{"compound": "Ba5SrTiO8", "space_group": "No. 71", "method": "SevenNet-l3i5+D3(BJ) (machine-learned potential)", "enthalpy of formation [eV per atom]": -2.71}
{"compound": "C16H24Cl4CuN2", "space_group": "No. 5", "method": "r²SCAN+rVV10", "effective mass of holes in the b direction [m_0]": 8.3}
{"compound": "YCu2Si2", "space_group": "P4/nmm", "method": "r2SCAN", "resistivity–mean free path product along the worst axis [×10⁻¹⁶ Ω m²]": 18.4}
{"compound": "K2CaTa2O7", "space_group": "No. 139", "method": "r2SCAN", "average electron effective mass [m_0]": 0.47}
{"compound": "KCu3P3O8F6", "space_group": "No. 15", "method": "HSE06", "max abs(m) in Cu atomic spheres [μB]": 0.82}
{"compound": "Rh2Ir3", "space_group": "No. 139", "method": "r2SCAN", "enthalpy of formation [eV per atom]": -0.02}
{"compound": "Ba6In5N", "space_group": "R-3c", "system": "(0001) surface, ending in half a plane of In over 3 Ba", "method": "r2SCAN", "work function [eV]": 3.60}
{"compound": "InVO4-V", "system": "vanadium antisite on the In site", "method": "HSE06", "remark": "further charges may be stable", "(2+/+) charge transition level above the VBM [eV]": 1.76, "(2+/+) charge transition level below the CBM [eV]": 1.28, "(+/0) charge transition level above the VBM [eV]": 2.37, "(+/0) charge transition level below the CBM [eV]": 0.67}
{"compound": "Co3Cr(PO4)4", "space_group": "No. 6", "method": "r²SCAN+U", "θCW [K]": -180}
{"compound": "La4Rh", "space_group": "I41/amd", "method": "r2SCAN", "mean Bader effective charge QB of La [e]": 0.51, "mean Bader effective charge QB of Rh [e]": -2.04}
{"compound": "Ca4ZnSe5", "space_group": "No. 166", "method": "vdW-DF-cx", "remark": "doubtful: it includes the strain energy of another functional's geometry", "enthalpy of formation [eV per atom]": -1.84}
{"compound": "ordered Mg0.5Hg0.5S", "space_group": "No. 122", "method": "r²SCAN shifted to the HSE06 gap", "theoretical offset of the absorption onset above the band gap [eV]": 0.06, "E_onset (direct absorption, α = 10/μm) [eV]": 3.25, "direct contribution to the absorption coefficient at 589 nm [per μm]": 0.00, "maximum theoretical PV efficiency for a 0.5-micrometer-thick absorber (direct absorption only) [%]": 15.9}
{"compound": "Mn2Rh4GaGe", "space_group": "No. 166", "method": "r2SCAN", "magnitude of the Ga quadrupole coupling constant [MHz]": 0.476, "maximum gallium nuclear quadrupole resonance (NQR) frequency [MHz]": 0.238, "zz component of the Ge electric-field-gradient tensor in its principal axis system [×10²¹ V/m²]": -0.58, "ηQ(Ge)": 0.00, "magnitude of the Ge quadrupole coupling constant [MHz]": 2.74, "maximum germanium nuclear quadrupole resonance (NQR) frequency [MHz]": 0.457}
{"compound": "Ba2FeO2F2", "space_group": "No. 139", "method": "PBEsol", "magnetic moment [μ_B/atom]": 0.46}
{"compound": "SrCoIn5", "space_group": "No. 123", "method": "r2SCAN", "strontium 4d density of states at the Fermi energy per eV per strontium atom": 0.31, "cobalt 3d density of states at the Fermi energy per eV per cobalt atom": 0.85, "indium 5s density of states at the Fermi energy per eV per indium atom": 0.042, "indium 5p density of states at the Fermi energy per eV per indium atom": 0.22}
{"compound": "DyNi4As2", "space_group": "No. 136", "method": "r2SCAN", "Im ε_inter at ħω = 0.5 eV": 95, "Im ε_inter at ħω = 0.75 eV": 55, "Im ε_inter at ħω = 1 eV": 27, "Im ε_inter at ħω = 1.25 eV": 24, "Im ε_inter at ħω = 1.5 eV": 19, "Im ε_inter at ħω = 2 eV": 14}